DFT results

## Ti₆CO₃N₂ (C2/m)
r²SCAN results
formation energy: -2.21 eV/atom

## BeAg₂SnS₄ (I4̄2m)
PBEsol results
formation energy: -0.42 eV/atom

## KNb₃C₂S₂ (P6₃/mmc)
r²SCAN results
formation energy: -0.92 eV/atom

## Ba₃ScTe₅ (P6₃/mcm)
r2SCAN+rVV10 results
formation energy: -1.83 eV/atom

## Ir₂Si (Fm3̄m)
r²SCAN results
formation energy: -0.54 eV/atom

## SiGeO4 (I-4)
optB88-vdW results
remark: doubtful: it includes the strain energy of another functional's geometry
formation energy: -2.11 eV/atom

## Ti₃Se₅Te (R3)
vdW-DF-cx results
remark: doubtful: it includes the strain energy of another functional's geometry
formation energy: -1.12 eV/atom

## ordered HgSe₀.₅S₀.₅ (P1)
rVV10 results
formation energy: -0.17 eV/atom

## Na2RuNbO6 (Imma)
r²SCAN results
formation energy: -1.97 eV/atom

## In₃HfF₇ (Cm)
r2SCAN+rVV10 results
formation energy: -2.82 eV/atom

## C5H11CoNO7S (P21)
r2SCAN+rVV10 results
formation energy: -0.73 eV/atom

## Y₃Mg₂RhIr₂In (Amm2)
r²SCAN results
formation energy: -0.73 eV/atom

## C₅FeO₅ (C2/c)
r²SCAN results
remark: doubtful: it includes the strain energy of another functional's geometry
formation energy: -0.71 eV/atom

## Cr₅B₄ (P4̄m2), spin polarisation off
r²SCAN results
formation energy: -0.34 eV/atom

## NiVAsO6 (P-31c)
r2SCAN+U results
formation energy: -1.69 eV/atom

## Li₂₂Cu₄O₁₃ (C2/m)
r²SCAN results
formation energy: -1.74 eV/atom

## Ti₂Ru₃PtAl₂ (P4/mmm)
LDA results
formation energy: -0.86 eV/atom

## BaPbOS (Pca2₁)
r2SCAN+rVV10 results
formation energy: -1.79 eV/atom

## PdInNiSn₂ (P3m1)
rMS-RPBEl results
formation energy: -0.26 eV/atom

## MgRhIrGa (F4̄3m)
r²SCAN results
formation energy: -0.62 eV/atom

## Mg3AgIn12 (P4/mmm)
HSE06 results
formation energy: -0.04 eV/atom

## Na3SbO4 (I-43m)
SevenNet-l3i5+D3(BJ) (machine-learned potential) results
formation energy: -1.58 eV/atom
lab value: Na3SbO4 (phase not stated): formation enthalpy -346.4 kcal/mol, or -1.878 eV/atom

## Sr₂Ca₂MnFe₃O₁₂ (Pm)
r2SCAN+U results
formation energy: -2.29 eV/atom

## Ba2Ca3Al5Si5 (P-6m2)
r²SCAN results
formation energy: -0.46 eV/atom

## Mo₅N₆ (P6₃/mcm)
r²SCAN results
formation energy: -0.47 eV/atom

## Ag₂In₂SeSTe₂ (R3m), 1/1 SL
HSE06 results
remark: doubtful: it includes the strain energy of another functional's geometry
formation energy: -0.33 eV/atom

## Pd₈AgBi₂ (Immm)
r²SCAN results
formation energy: -0.18 eV/atom

## TiNiCuZn (F-43m)
r²SCAN results
formation energy: -0.28 eV/atom

## VAg2 (Cmcm)
PBEsol results
formation energy: 0.34 eV/atom

## HgZn₂Te₃ (Imm2)
SG4 results
formation energy: -0.27 eV/atom

## Cu₄ZnGe (Cmcm)
r²SCAN results
formation energy: 0.05 eV/atom

## TlNbO₄ (P2/c)
SevenNet-0+D3(BJ) (machine-learned potential) results
formation energy: -1.83 eV/atom